| Formula | Space group | Theory | Result |
|---|---|---|---|
| RbNa3Cu2As2 | Pm | r2SCAN | Rb 4p orbital occupancy per atom 6.0; occupied Rb 4p band center relative to the valence band maximum -11.80 eV; Cu 3d orbital occupancy per atom 9.8; occupied Cu 3d band center relative to the valence band maximum -2.23 eV; As 4s orbital occupancy per atom 1.7; occupied As 4s band center relative to the valence band maximum -10.06 eV |
| KTlBeF6 | P21/m | r2SCAN | K 3p orbital occupancy per atom 6.0; occupied K 3p band center relative to the valence band maximum -8.94 eV; Tl 6s orbital occupancy per atom 0.6; occupied Tl 6s band center relative to the valence band maximum -4.60 eV; Tl 6p orbital occupancy per atom 0.5; occupied Tl 6p band center relative to the valence band maximum -2.52 eV |
| NaTlZrBr6 | P-31c | r²SCAN+rVV10 | Tl 6s orbital occupancy per atom 2.0; occupied Tl 6s band center relative to the valence band maximum -3.48 eV; Tl 6p orbital occupancy per atom 0.8; Zr 4d orbital occupancy per atom 2.5; Br 4p orbital occupancy per atom 5.4; occupied Br 4p band center relative to the valence band maximum -1.97 eV |
| NdRhIn5 | P4/mmm | r2SCAN | Nd 5d orbital occupancy per atom 2.6; occupied Nd 5d band centre relative to E_F -2.40 eV; Rh 4d orbital occupancy per atom 8.5; occupied Rh 4d band centre relative to E_F -2.53 eV; In 5s orbital occupancy per atom 1.1; occupied In 5s band centre relative to E_F -5.83 eV |
| SrV2As2 | I4/mmm | r2SCAN | V 3d orbital occupancy per atom 4.0; occupied V 3d band centre relative to E_F -1.63 eV; As 4s orbital occupancy per atom 1.7; occupied As 4s band centre relative to E_F -11.23 eV; As 4p orbital occupancy per atom 4.2; occupied As 4p band centre relative to E_F -3.27 eV |
| C2H18CdN2O12S2 | P-1 | r²SCAN+rVV10 | N 2p orbital occupancy per atom 3.9; occupied N 2p band center relative to the valence band maximum -6.69 eV; H 1s orbital occupancy per atom 0.5; occupied H 1s band center relative to the valence band maximum -6.16 eV; Cd 4d orbital occupancy per atom 10; occupied Cd 4d band center relative to the valence band maximum -5.59 eV |
| CdSnP14 | Pnma | r2SCAN | P 3p orbital occupancy per atom 3.4; occupied P 3p band center relative to the valence band maximum -3.86 eV |
| La3Ir2B2N3 | I4/mmm | r2SCAN | La 5d orbital occupancy per atom 1.5; occupied La 5d band centre relative to E_F -2.99 eV; La 4f orbital occupancy per atom 0.2; occupied La 4f band centre relative to E_F -2.43 eV; Ir 5d orbital occupancy per atom 7.8; occupied Ir 5d band centre relative to E_F -3.25 eV |
| C3H7N9O | P21/c | r²SCAN+rVV10 | N 2p orbital occupancy per atom 3.5; occupied N 2p band center relative to the valence band maximum -4.96 eV |
| fluorite CdF2 | - | r2SCAN | Cd 4d orbital occupancy per atom 10; occupied Cd 4d band center relative to the valence band maximum -4.58 eV; F 2p orbital occupancy per atom 5.8; occupied F 2p band center relative to the valence band maximum -1.63 eV |
| sodalite-type Cd4Al6O12S | - | r2SCAN | S 3p orbital occupancy per atom 5.2; occupied S 3p band center relative to the valence band maximum -0.89 eV |
| Bi3CuS5 | C2/m | r2SCAN | Bi 6s orbital occupancy per atom 2.0; occupied Bi 6s band center relative to the valence band maximum -10.93 eV; Bi 6p orbital occupancy per atom 2.2; Cu 3d orbital occupancy per atom 9.7; occupied Cu 3d band center relative to the valence band maximum -1.61 eV; S 3p orbital occupancy per atom 4.7 |
| Tl2YBiSe4 | P2/m | r²SCAN+rVV10 | Bi 6p orbital occupancy per atom 2.3; Se 4p orbital occupancy per atom 4.6; occupied Se 4p band center relative to the valence band maximum -2.53 eV |
| Ti4GeC2Bi | P-6m2 | r2SCAN | Ti 3d orbital occupancy per atom 2.9; occupied Ti 3d band centre relative to E_F -2.61 eV; Ge 4s orbital occupancy per atom 1.5; occupied Ge 4s band centre relative to E_F -8.61 eV; Ge 4p orbital occupancy per atom 2.9; occupied Ge 4p band centre relative to E_F -2.92 eV |
| Sr2NiRh3As4 | P-4m2 | r2SCAN | As 4p orbital occupancy per atom 3.7; occupied As 4p band centre relative to E_F -3.96 eV |
| Zr3RuCu2 | P4/mmm | r2SCAN | Zr 4d orbital occupancy per atom 3.1; occupied Zr 4d band centre relative to E_F -2.28 eV; Ru 4d orbital occupancy per atom 7.4; occupied Ru 4d band centre relative to E_F -2.76 eV; Cu 3d orbital occupancy per atom 9.6; occupied Cu 3d band centre relative to E_F -3.38 eV |
| Na3Ce2InS6 | C2/m | r2SCAN | Ce 5d orbital occupancy per atom 1.7; Ce 4f orbital occupancy per atom 1.2; occupied Ce 4f band center relative to the valence band maximum -0.28 eV; In 5s orbital occupancy per atom 0.9; occupied In 5s band center relative to the valence band maximum -7.10 eV; In 5p orbital occupancy per atom 1.5 |
| Nb6O | C2/m | r2SCAN | Nb 4d orbital occupancy per atom 4.1; occupied Nb 4d band centre relative to E_F -1.88 eV; O 2p orbital occupancy per atom 4.8; occupied O 2p band centre relative to E_F -7.84 eV |
| Tl2Ra2Ca2Cu3O10 | Imm2 | r²SCAN+U | Tl 6s orbital occupancy per atom 1.0; occupied Tl 6s band centre relative to E_F -6.95 eV; Tl 6p orbital occupancy per atom 0.7; occupied Tl 6p band centre relative to E_F -4.52 eV; Cu 3d orbital occupancy per atom 9.3; occupied Cu 3d band centre relative to E_F -4.12 eV |
| K4PaNp3S8 | R-3m | r²SCAN+rVV10 | Np 5f orbital occupancy per atom 4.2; occupied Np 5f band centre relative to E_F -1.27 eV; S 3p orbital occupancy per atom 4.7; occupied S 3p band centre relative to E_F -4.04 eV |
| SrIr2Al9 | P6/mmm | r2SCAN | Ir 5d orbital occupancy per atom 8.2; occupied Ir 5d band centre relative to E_F -4.17 eV; Al 3p orbital occupancy per atom 2.2; occupied Al 3p band centre relative to E_F -3.73 eV |
| Ba5Au2Zn5 | C2/m | r2SCAN | Ba 5p orbital occupancy per atom 6.0; occupied Ba 5p band centre relative to E_F -14.21 eV; Au 5d orbital occupancy per atom 9.8; occupied Au 5d band centre relative to E_F -4.87 eV; Zn 3d orbital occupancy per atom 10; occupied Zn 3d band centre relative to E_F -7.45 eV |
| RaTc2P2 | I4/mmm | r2SCAN | Tc 4d orbital occupancy per atom 6.4; occupied Tc 4d band centre relative to E_F -2.37 eV; P 3p orbital occupancy per atom 3.8; occupied P 3p band centre relative to E_F -3.95 eV |
| MnFeIrAl | F-43m | r2SCAN | Al 3p orbital occupancy per atom 2.6; occupied Al 3p band centre relative to E_F -4.05 eV |
| Ti3NbV2(PO4)6 | R3 | r²SCAN+U | Ti 3d orbital occupancy per atom 2.1; occupied Ti 3d band center relative to the valence band maximum -3.61 eV; Nb 4d orbital occupancy per atom 2.6; occupied Nb 4d band center relative to the valence band maximum -7.30 eV; V 3d orbital occupancy per atom 3.4; occupied V 3d band center relative to the valence band maximum -1.21 eV |
| LaRhIn | P-62m | r2SCAN | In 5s orbital occupancy per atom 1.1; occupied In 5s band centre relative to E_F -5.67 eV; In 5p orbital occupancy per atom 1.9; occupied In 5p band centre relative to E_F -2.35 eV |
| GdCdTiSbO7 | Imma | r2SCAN | Gd 5d orbital occupancy per atom 1.1; occupied Gd 5d band center relative to the valence band maximum -2.42 eV; Gd 4f orbital occupancy per atom 7.1; occupied Gd 4f band center relative to the valence band maximum -2.23 eV; Cd 4d orbital occupancy per atom 10; occupied Cd 4d band center relative to the valence band maximum -6.04 eV |
| Hf2FeAs2 | P63/mmc | r2SCAN | Hf 5d orbital occupancy per atom 3.2; occupied Hf 5d band centre relative to E_F -3.15 eV; Fe 3d orbital occupancy per atom 7.0; occupied Fe 3d band centre relative to E_F -1.89 eV; As 4s orbital occupancy per atom 1.5; occupied As 4s band centre relative to E_F -12.32 eV |
| C8H12N2S2Zn2 | Cmc21 | r²SCAN+rVV10 | N 2p orbital occupancy per atom 4.0; occupied N 2p band center relative to the valence band maximum -5.79 eV; H 1s orbital occupancy per atom 0.6; occupied H 1s band center relative to the valence band maximum -6.20 eV; Zn 3d orbital occupancy per atom 10; occupied Zn 3d band center relative to the valence band maximum -5.42 eV |
| Ti6AuAs2 | P-62m | r2SCAN | Ti 3d orbital occupancy per atom 3.0; occupied Ti 3d band centre relative to E_F -1.49 eV; Au 5d orbital occupancy per atom 9.3; occupied Au 5d band centre relative to E_F -6.12 eV; As 4s orbital occupancy per atom 1.6; occupied As 4s band centre relative to E_F -11.95 eV |
| InZr5S8 | C2/m | r2SCAN | In 5s orbital occupancy per atom 1.8; occupied In 5s band centre relative to E_F -4.39 eV; In 5p orbital occupancy per atom 0.8; Zr 4d orbital occupancy per atom 2.9; S 3p orbital occupancy per atom 4.6; occupied S 3p band centre relative to E_F -4.28 eV |
| Zr3Pd7Si4 | C2/m | r2SCAN | Zr 4d orbital occupancy per atom 3.0; occupied Zr 4d band centre relative to E_F -2.52 eV; Pd 4d orbital occupancy per atom 9.2; occupied Pd 4d band centre relative to E_F -4.01 eV; Si 3p orbital occupancy per atom 3.0; occupied Si 3p band centre relative to E_F -3.81 eV |